{"compound": "NiTa₂O₆", "space_group": "No. 136", "method": "DFT (r2SCAN)", "remark": "other calculations of this phase find no net moment", "magnetic moment [μB/formula unit]": 2.00}
{"compound": "WZnGa₂", "space_group": "No. 139", "method": "r2SCAN+rVV10", "total spin moment per formula unit [μB]": 0.00}
{"compound": "TlLu(CO₃)₂", "space_group": "No. 15", "method": "PBE0", "net magnetic moment [μB per formula unit]": 0.00}
{"compound": "Ca₃CdN", "space_group": "No. 221", "method": "DFT (r2SCAN)", "total spin moment [μB per formula unit]": 0.00}
{"compound": "Sr₂MnPt₇P₃", "space_group": "No. 119", "method": "DFT (r2SCAN)", "magnetic moment [μB per formula unit]": 4.8}
{"compound": "Cu3PO4", "space_group": "I-42m", "method": "DFT (r2SCAN)", "magnetic moment [μB/formula unit]": 0.00}
{"compound": "Ti₃Re₂Ag", "space_group": "No. 123", "method": "DFT (r2SCAN)", "magnetic moment per formula unit [μB]": 0.00}
{"compound": "V₃CoNi₂Si₃", "space_group": "No. 14", "method": "DFT (r2SCAN)", "magnetic moment per formula unit [μB]": 0.00}
{"compound": "Sr₂Cu₂GaAlO₇", "space_group": "No. 46", "method": "DFT (r2SCAN)", "net moment [μB/formula unit]": 0.00}
{"compound": "Ca3Mn2N2F4", "space_group": "Immm", "method": "hybrid DFT (HSE06)", "magnetic moment [μB/formula unit]": 0.00}
{"compound": "RbTlO", "space_group": "No. 12", "method": "optB86b-vdW", "magnetic moment [μB/formula unit]": 0.00}
{"compound": "Na₂CuF₄", "space_group": "No. 14", "method": "revPBE", "total magnetic moment per formula unit [μB]": 1.00}
{"compound": "antifluorite K₂O", "space_group": "No. 225", "method": "vdW-DF-cx", "net magnetic moment [μB per formula unit]": 0.00}
{"compound": "LaMo₂Si₂C", "space_group": "No. 123", "method": "DFT (r2SCAN)", "magnetic moment [μB per formula unit]": 0.00}
{"compound": "CsBaAu2", "space_group": "Pmmn", "method": "DFT (PBE)", "magnetic moment [μB per formula unit]": 0.00}
{"compound": "Cr4AlS8", "space_group": "F-43m", "method": "DFT (PBEsol)", "magnetic moment [μB/formula unit]": 1.00}
{"compound": "CdSbP", "space_group": "No. 5", "method": "HSE06+D3", "net magnetic moment [μB/formula unit]": 0.00}
{"compound": "zircon-type HoCrO₄", "method": "r2SCAN+U", "remark": "4f moments left out", "magnetic moment [μB per formula unit]": 1.00}
{"compound": "MnSn2Te4", "space_group": "C2/m", "method": "r2SCAN+rVV10", "total magnetic moment per formula unit [μB]": 0.00}
{"compound": "ScRu₄Ga₃", "space_group": "No. 47", "method": "DFT (r2SCAN)", "remark": "the magnetic order is undecided", "total magnetic moment per formula unit [μB]": 1.10}
{"compound": "PbHfO4", "space_group": "Pnc2", "method": "DFT (r2SCAN)", "magnetic moment [μB/formula unit]": 0.00}
{"compound": "MgHf₂Ta₂C₂", "space_group": "No. 156", "method": "DFT (r2SCAN)", "total spin moment per formula unit [μB]": 0.00}
{"compound": "Hf₅Co₄Pd", "space_group": "No. 123", "method": "DFT (PBEsol)", "remark": "other calculations of this phase find no net moment", "total magnetization [μB per formula unit]": 2.08}
{"compound": "YNiAl₂", "space_group": "No. 63", "method": "DFT (r2SCAN)", "total magnetization [μB per formula unit]": 0.00}
{"compound": "chalcopyrite TlCuSe₂", "method": "DFT (r2SCAN)", "total magnetic moment [μB/formula unit]": 0.00}
{"compound": "LaMg₁₁Zn", "space_group": "No. 12", "method": "DFT (r2SCAN)", "total magnetic moment [μB/formula unit]": 0.00}
{"compound": "NiRhCl₆", "space_group": "No. 149", "method": "r2SCAN+U", "magnetic moment per formula unit [μB]": 1.00}
{"compound": "Gd₃V₂N₆", "space_group": "No. 139", "method": "DFT (r2SCAN)", "remark": "the magnetic order is undecided", "magnetic moment [μB/formula unit]": 0.00}
{"compound": "SnTaSe₂", "space_group": "No. 187", "method": "DFT (r2SCAN)", "magnetic moment per formula unit [μB]": 0.00}
{"compound": "Ti2VS4", "space_group": "C2/m", "method": "DFT (r2SCAN)", "magnetic moment per formula unit [μB]": 0.00}
{"compound": "Tl₄FeF₇", "space_group": "No. 216", "method": "DFT (r2SCAN)", "remark": "another spin order may be lower", "magnetic moment [μB/formula unit]": 5.00}
{"compound": "Ba4NiRe2O12", "space_group": "R-3m", "method": "r2SCAN+U", "net moment [μB/formula unit]": 2.00}